## KNaGe2Br6 [C2/c]
r²SCAN+rVV10 results
V_zz at the K nucleus: -0.26 ×10²¹ V/m²
potassium electric field gradient (EFG) asymmetry parameter: 0.41
abs(C_Q) for K: 0.374 MHz
highest NQR transition frequency for K: 0.192 MHz
V_zz at the Na nucleus: 0.76 ×10²¹ V/m²
sodium electric field gradient (EFG) asymmetry parameter: 0.60

## MgHg2Te3 [Cmc21]
r²SCAN+rVV10 results
V_zz at the Mg nucleus: -0.084 ×10²¹ V/m²
magnesium electric field gradient (EFG) asymmetry parameter: 0.71
abs(C_Q) for Mg: 0.404 MHz
highest NQR transition frequency for Mg: 0.112 MHz

## Ca3Cu3Zn [C2/m]
r²SCAN results
V_zz at the Zn nucleus: 1.49 ×10²¹ V/m²
zinc electric field gradient (EFG) asymmetry parameter: 0.10
abs(C_Q) for Zn: 4.39 MHz
highest NQR transition frequency for Zn: 1.31 MHz

## CaMnO3 [R-3]
r²SCAN+U results
V_zz at the Ca nucleus: 0.27 ×10²¹ V/m²
calcium electric field gradient (EFG) asymmetry parameter: 0.00
abs(C_Q) for Ca: 0.267 MHz
highest NQR transition frequency for Ca: 0.057 MHz
V_zz at the Mn nucleus: 1.49 ×10²¹ V/m²
manganese electric field gradient (EFG) asymmetry parameter: 0.00

## MgAg2In [P4/mmm]
r²SCAN results
V_zz at the In nucleus: -6.96 ×10²¹ V/m²
indium electric field gradient (EFG) asymmetry parameter: 0.00
abs(C_Q) for In: 130 MHz
highest NQR transition frequency for In: 21.7 MHz

## Na3Mn2CrS6 [C2/m]
r²SCAN results
V_zz at the Mn nucleus: 1.50 ×10²¹ V/m²
manganese electric field gradient (EFG) asymmetry parameter: 0.77
abs(C_Q) for Mn: 12.0 MHz
highest NQR transition frequency for Mn: 3.30 MHz
V_zz at the Cr nucleus: 3.45 ×10²¹ V/m²
chromium electric field gradient (EFG) asymmetry parameter: 0.47

## ScRu5Ga4 [P4/mmm]
r²SCAN results
V_zz at the Sc nucleus: -0.20 ×10²¹ V/m²
scandium electric field gradient (EFG) asymmetry parameter: 0.00
abs(C_Q) for Sc: 1.08 MHz
highest NQR transition frequency for Sc: 0.231 MHz

## YMnAl3 [Pnma]
r²SCAN results
V_zz at the Y nucleus: 4.98 ×10²¹ V/m²
yttrium electric field gradient (EFG) asymmetry parameter: 0.59
V_zz at the Mn nucleus: -1.63 ×10²¹ V/m²
manganese electric field gradient (EFG) asymmetry parameter: 0.54
abs(C_Q) for Mn: 13.0 MHz
highest NQR transition frequency for Mn: 3.71 MHz

## Ti4Co5Ga [P4/mmm]
r²SCAN results
V_zz at the Ga nucleus: -5.06 ×10²¹ V/m²
gallium electric field gradient (EFG) asymmetry parameter: 0.00
abs(C_Q) for Ga: 20.9 MHz
highest NQR transition frequency for Ga: 10.5 MHz

## YSc2SnC [P4/mmm]
r²SCAN results
V_zz at the Sn nucleus: 6.67 ×10²¹ V/m²
tin electric field gradient (EFG) asymmetry parameter: 0.00
V_zz at the C nucleus: 0.06 ×10²¹ V/m²
carbon electric field gradient (EFG) asymmetry parameter: 0.00

## SmOBr (samarium oxide bromide) [P4/nmm]
r²SCAN+rVV10 results
V_zz at the O nucleus: 0.70 ×10²¹ V/m²
oxygen electric field gradient (EFG) asymmetry parameter: 0.00
abs(C_Q) for O: 0.435 MHz
highest NQR transition frequency for O: 0.130 MHz
V_zz at the Br nucleus: -6.22 ×10²¹ V/m²
bromine electric field gradient (EFG) asymmetry parameter: 0.00

## Na4AgPd3O8 [C2/m]
r²SCAN results
V_zz at the Ag nucleus: 8.88 ×10²¹ V/m²
silver electric field gradient (EFG) asymmetry parameter: 0.29